DFT-r2SCAN gives orthorhombic TaVNi6 (space group Cmmm, No. 65) a cell volume V (Z = 2) of 183.3 Å³.